DFT results

glassy SiC:H (19 at.% Si, 42 at.% C and 39 at.% H, mass density 1.984 g cm⁻³)
functional: r2SCAN+rVV10
remark: a learned potential made the glass
mean Z*_C: -0.97 e
mean Z*_H: -0.03 e
mean Z*_Si: 2.23 e

CrZn12 (Im-3), on the lattice of CrAl12
functional: LDA
average DOS within approximately ±0.4 eV of the Fermi level: 0.420 states/eV per atom
spin polarisation in the vicinity of the Fermi level: 0.91 %
max. atomic spin moment ms: 2.844 μB

Ga5Al2As4Sb3 (R3m), -1% biaxial strain in the (10-10) plane
functional: r2SCAN+D4
V/N: 25 Å³/atom

glassy Hf18.8Al9.4La9.4O55.5N6.9
functional: r2SCAN+rVV10
remark: a learned potential made the glass
gravimetric density: 7.395 g/cc
Young's modulus: 125.140 GPa
average coordination number of the cations: 5.886
average bond length: 2.174 angstrom
ΔEf: -3.382 eV per atom

CdZnSeTe (R3m)
functional: PBE0
calculated lowest direct band-gap energy E_dir: 1.434 eV

NaCaCrH6 (F-43m)
functional: r2SCAN
energy above hull (E_hull): 0.0 meV atom⁻¹
cohesion energy: 2.66 eV per atom
volumetric mass density: 2.13 g/cc

Mn2Te3 (P2_1/m)
functional: r2SCAN
K0: 37 GPa

Ba2ZnMoO6 (Fm-3m), hydrogen at an interstitial site (H_i)
functional: HSE06
remark: further charges may be stable
transition level ε(+/0) measured from the VBM: 3.21 eV
donor ionization energy (+/0): 0.41 eV

Na2AgUS4 (P2/m)
functional: r2SCAN
mh at 2° to [100]: 0.49 m_0
b-axis hole mass mh,b: 0.91 m_0
hole effective mass at 2° from the c* axis: 6.3 m_0

Ba2V2Se2OF2 (I4/mmm), +1.5% axial strain in the [100] direction
functional: r2SCAN
remark: not the ground state; doubtful: two programs disagree under PBEsol
max. atomic spin moment ms: 2.382 μB
strain energy: 1.626 meV atom⁻¹
axial stress under uniaxial loading (tensile positive): 1.786 GPa

Na2PbMgO4 (P2/m)
functional: r2SCAN
V/N: 12 Å³/atom

Ba2PaP3 (C2/m)
functional: r2SCAN+rVV10
closest Pa–P contact distance: 2.81 angstrom
closest Ba–P contact distance: 3.09 angstrom

LuInSi2O7 (C2)
functional: PBEsol
remark: without LO-TO splitting
highest optical phonon frequency at Γ: 1084 cm-1

SrCaZnSbAs (Cmc2_1)
functional: r2SCAN+rVV10 shifted to the HSE06 gap
calculated E_onset − Eg: 0.27 eV
photon energy hν at the 10 per micron onset of direct absorption: 2.30 eV
α at 589 nm (direct transitions only): 7.4 per μm
η_max of an ideal 0.5 μm thick solar cell (direct transitions only): 24.1 %

C4H5IN2O (P-1)
functional: rVV10
remark: doubtful
effective mass of electrons: 1.37 m_0

Ca2AlVO5 (Cm)
functional: r2SCAN+U
hole effective mass at 4° from the c* axis: 2.3 m_0
mh at 4° to [100]: 4.0 m_0

LiCaNb2O6F (I-4m2)
functional: r2SCAN
calculated electronic band gap: 2.4 eV

BaNd2CoO5 (Immm)
functional: r2SCAN+U
shear modulus of elasticity: 58.2 GPa
Young's modulus: 152 GPa
Poisson's ratio: 0.30
volumetric mass density: 6.94 g/cc
bulk modulus: 130 GPa
universal anisotropy index A^U: 0.89

Ba2Y(BO3)2Cl (P21/m)
functional: r2SCAN
2p-projected electron count per O site in the occupied bands: 5.0
occupied O 2p band center relative to the valence band maximum: -2.40 eV
3p-projected electron count per Cl site in the occupied bands: 5.8
occupied Cl 3p band center relative to the valence band maximum: -2.13 eV

MnFe4Ge3 (Pm), double counting: fixed, bands: pbesol, kelvin: 600
functional: PBEsol+DMFT at 600 K with a fixed double counting
magnetic-ion PDOS normalized to the total DOS at the poorer DMFT gap edge (0 when the gap is absent or determined by a wide band): 0.00 %
mean persistent Mn moment (DMFT): 3.10 μB

RbNaTlBi (R3m), (11-20) surface, 10.6 Å film
functional: LDA
calculated lowest direct band-gap energy E_dir: 0.737 eV

zirconium oxide (P4_2/nmc), substitutional iron impurity at the zirconium site (FeZr)
functional: r2SCAN with HSE06 band edges
remark: further charges may be stable
transition level ε(-/2-) measured from the VBM: 3.83 eV
transition level ε(-/2-) measured down from the CBM: 1.88 eV
transition level ε(2-/4-) measured from the VBM: 5.71 eV
transition level ε(2-/4-) measured down from the CBM: 0.00 eV

CsEuVS4 (P2_1/m)
functional: r2SCAN+rVV10
effective mass of electrons: 2.70 m_0

LiTiSi2O6 (C2/c), (31-1) surface
functional: r2SCAN
r²SCAN adsorption energy E_ads of molecularly adsorbed CH4: -0.16 eV